AuRh$_{2}$V$_{2}$ (P4/mbm, No. 127) was studied in r2SCAN meta-GGA, where its energy above the convex hull equals 81 meV/atom, its cohesive energy (E$_{coh}$) equals 5.01 eV per atom, its DOS at the Fermi level equals 0.77 per eV per atom, its Sommerfeld constant without mass enhancement equals 9.05 mJ/(mol K²), its D$_{calc}$ equals 11.42 g/cm3 and its ΔE$_{f}$ with SOC equals -0.283 eV per atom.

Within r²SCAN+rVV10, amorphous Hf63Zr37 oxide (remark: a learned potential made the glass) is found to have a vibrational entropy at 300 K of 2.37 k_B per atom and a zero-point energy (ZPE) of 67.7 meV/atom.